Simulation summary

r2SCAN+rVV10 gives Pb2MgSe3 (space group Pnma, #62) a net magnetic moment of 0.00 μB per formula unit.

PBEsol predicts that ThHS (space group P4/nmm, #129) has a total magnetic moment per formula unit of 0.00 μB.

r²SCAN gives UFe2Si2 (space group I4/mmm, #139) a magnetic moment of 1.50 μB per formula unit.

r²SCAN predicts that Ca3AlAs3 (space group Pnma, #62) has a total spin moment of 0.00 μB per formula unit.

HSE06 gives TiV2NbO8 (space group Pm) (remark: another spin order may be lower) a net moment of 3.0 μB/formula unit.

r²SCAN gives Ca3AlSi3 (space group Imm2, #44) a net moment of 0.00 μB/formula unit.

r2SCAN+rVV10 predicts that C9H13EuN4O9 (space group P-1, #2) has a magnetic moment of 6.03 μB/formula unit.

PBE gives Na2S2O6 (space group Pnnm) a total magnetic moment per formula unit of 0.00 μB.

r2SCAN+U+rVV10 predicts that Ni2O3 (space group R-3c) has a total magnetic moment per formula unit of 2.0 μB.

r²SCAN predicts that MgCoFe2B (space group P4/mmm, #123) (remark: another spin order may be lower) has a total magnetic moment per formula unit of 5.85 μB.

PW91 predicts that CrWSb2 (space group P-3m1, #164) (remark: another spin order may be lower) has a magnetic moment of 3.78 μB/formula unit.

LDA predicts that Rb2AgMnF6 (space group Fm-3m) (remark: another spin order may be lower) has a net magnetic moment of 4.0 μB/formula unit.

BEEF-vdW predicts that ErIrGe3 (space group I4mm) (remark: other calculations of this phase find no net moment) has a magnetic moment of 2.39 μB per formula unit.

r²SCAN predicts that wurtzite silver(I) bromide (space group P63mc, #186) has a net moment of 0.00 μB/formula unit.

r²SCAN gives La3O3(O2)2 (space group C2/m, #12) (remark: the magnetic order is undecided) a magnetic moment of 1.0 μB per formula unit.

HSE06+D3 gives Mg2GeS3 (space group P21/c, #14) a total magnetic moment per formula unit of 0.00 μB.

r²SCAN gives Ti3Ta2Ge3 (space group P63/mcm, #193) a magnetic moment of 0.00 μB/formula unit.

r²SCAN gives PtInAl (space group P4/mmm, #123) a net magnetic moment of 0.00 μB/formula unit.

r²SCAN gives Mg4Ag2In5 (space group P2/m, #10) a magnetic moment per formula unit of 0.00 μB.

optB88-vdW predicts that Mg3Y2Mn (space group P4/mmm, #123) (remark: another spin order may be lower) has a total magnetic moment of 3.13 μB/formula unit.

HSE06+D3 gives SrFe12O19 (space group P63/mmc) (remark: D3 may have made this false) a total spin moment per formula unit of 20.00 μB.

HSE06+D3 gives InSiS3 (space group P-31m, #162) a total spin moment of 0.00 μB/formula unit.

PBE predicts that Cs2MnI6 (space group Fm-3m, #225) has a net magnetic moment of 0.00 μB/formula unit.

SOGGA predicts that MnFe2CoNi2 (space group P4/mmm) (remark: another spin order may be lower) has a magnetic moment per formula unit of 7.54 μB.

r²SCAN gives KNa3Hf2O6 (space group P63/mcm, #193) a magnetic moment of 0.00 μB per formula unit.

r2SCAN+rVV10 gives GaAlSb2 (space group I-42d, #122) a magnetic moment per formula unit of 0.00 μB.

r2SCAN+U predicts that RbYMnF6 (space group F-43m, #216) has a total spin moment of 0.00 μB per formula unit.

r²SCAN predicts that RbCdScTe3 (space group R-3m, #166) has a magnetic moment of 0.00 μB per formula unit.

r²SCAN predicts that K2RuF5 (space group C2/m) has a total magnetic moment per formula unit of 0.00 μB.

PBE predicts that L21 Rh2MnGe has a net moment per formula unit of 4.74 μB.

r²SCAN gives TiWMnFe (space group F-43m, #216) a total magnetic moment of 0.00 μB/formula unit.

PBEsol+SOC predicts that quaternary Heusler MnCoNiSn (space group F-43m) has a magnetic moment of 4.95 μB/formula unit.